First-principles data

## monoclinic CsRbK$_{2}$Sb$_{2}$O$_{5}$ [Cm]
DFT (r2SCAN) results
electron effective mass m*: 1.80 m₀

## orthorhombic Cs$_{2}$Mg$_{3}$S$_{4}$ [Ibam]
r²SCAN+rVV10 results
electron effective mass m*: 0.50 m₀

## CaGaAlS4 [Cmcm]
DFT-LDA results
electron effective mass m*: 0.49 m₀

## orthorhombic Cu$_{2}$SiSe$_{3}$ [Cmc2$_{1}$]
r²SCAN+D4 results
electron effective mass m*: 0.14 m₀

## C6H6S6 [P21/c], at 1.5 GPa
TASK results
electron effective mass m*: 1.51 m₀

## monoclinic scandium(III) selenide (Sc$_{2}$Se$_{3}$) [P2$_{1}$/m]
HLE17 results
remark: doubtful
electron effective mass m*: 1.03 m₀

## o-hafnium oxide [Pca2$_{1}$]
DFT (r2SCAN) results
electron effective mass m*: 1.98 m₀

## orthorhombic CdHgZnS$_{3}$ [Pmm2]
DFT (PBEsol) results
electron effective mass m*: 0.08 m₀